Computed values

crystal & space group & case & method & remark & result \\
\hline
MnNi3Ga & C2/c & - & r2SCAN & - & states at the Fermi level 0.53 per eV per atom \\
sinoite (disilicon dinitride oxide) & - & V$_{O}$–N$_{O}$ complex & r2SCAN & - & transition level above valence band (+2/+1) 0.24 eV; transition level above valence band (+1/0) 1.13 eV; transition level above valence band (0/-1) 1.47 eV; transition level above valence band (-1/-2) 5.51 eV \\
Ba$_2$MgAu$_3$Ge$_4$ & P-4m2, no. 115 & - & r2SCAN & - & states at the Fermi level per eV per atom of its element (Ba 5d) 0.33; states at the Fermi level per eV per atom of its element (Au 5d) 0.13; states at the Fermi level per eV per atom of its element (Ge 4s) 0.048; states at the Fermi level per eV per atom of its element (Ge 4p) 0.54 \\
NpCuSbO & P4/nmm, no. 129 & shear strain of +3.6% between the [110] and [001] directions & r2SCAN & - & calculated band gap 0.00 eV \\
KNaMgCl$_4$ & P2$_1$/m, no. 11 & - & r²SCAN+rVV10 & - & volume 26.6 Å³ per atom \\
MgCoRuSn & F-43m, no. 216 & - & r2SCAN & - & Curie Weiss temperature -377 K; magnon bandwidth 380 meV \\
La$_3$Rh$_6$Sb$_2$ & Im-3m, no. 229 & - & r2SCAN & - & net spin moment (with spin-orbit coupling) 0.47 μB per formula unit \\
LiCoCl$_3$ & P2$_1$/m, no. 11 & - & r²SCAN+U+rVV10 & - & field gradient Vzz (Li) 0.08 ×10²¹ V/m²; field gradient's asymmetry (Li) 0.20; quadrupole coupling size (Li) 0.077 MHz; highest NQR line (Li) 0.039 MHz; field gradient Vzz (Co) 0.49 ×10²¹ V/m²; field gradient's asymmetry (Co) 0.55 \\
SrNiH$_6$ & R-3m, no. 166 & - & PBEsol & - & hole mass (harmonic mean over directions) 0.515 m_e; shear modulus (Hill average) 25.72 GPa; Young's modulus (Hill average) 63.90 GPa; elastic constant C11 83.08 GPa; elastic constant C12 19.62 GPa \\
MgCdSn$_2$O$_4$ & Cmmm, no. 65 & - & PET-OMat-S (machine-learned potential) & - & shear modulus (Hill average) 33.39 GPa; Young's modulus (Hill average) 89.27 GPa; Poisson's ratio (Hill average) 0.337; longitudinal speed of sound in a polycrystal 4.646 km/s; transverse speed of sound in a polycrystal 2.305 km/s; elastic Debye temperature 316.1 K \\
ZrTaAlC & P-6m2, no. 187 & - & MACE-MPA-0 (machine-learned potential) & - & elastic constant C44 89.63 GPa; Poisson's ratio (Hill average) 0.254; longitudinal speed of sound in a polycrystal 5.681 km/s; transverse speed of sound in a polycrystal 3.261 km/s; elastic Debye temperature 430.9 K \\
Pd$_6$CuSn$_2$ & P4$_2$/mnm, no. 136 & - & r2SCAN & - & plasma frequency 5.26 eV; rms Fermi velocity 6.35 ×10⁵ m/s; resistivity times mean free path 12.7 ×10⁻¹⁶ Ω m²; lowest plasma frequency 4.88 eV; highest plasma frequency 5.44 eV; resistivity times mean free path along best axis 12.6 ×10⁻¹⁶ Ω m² \\
Ti$_3$CoIr$_2$ & P4/mmm, no. 123 & - & r2SCAN & - & site moments (Co) 1.52 μB; site moments (Ir) -0.05 μB \\
Ag$_2$GeS$_2$Te & Cmc2$_1$, no. 36 & - & PBEsol & without LO-TO splitting & highest zone-center phonon 384 cm⁻¹ \\
calcium metasilicate-walstromite & - & point defect F$_{O}$, Wyckoff position 2i (0.45, 0.69, 0.86), at the chemical potential limit that most favours the defect & r²SCAN with HSE06 band edges & - & formation energy with Fermi level at valence band top (charge +1) -1.98 eV; formation energy with Fermi level at valence band top (charge 0) 3.32 eV; formation energy with Fermi level at valence band top (charge -1) 6.79 eV \\
Er2Mg3Ru & P4/mmm & - & r2SCAN & - & resistivity at 300 K (a) 9.5 μΩ cm; resistivity at 300 K (c) 9.7 μΩ cm \\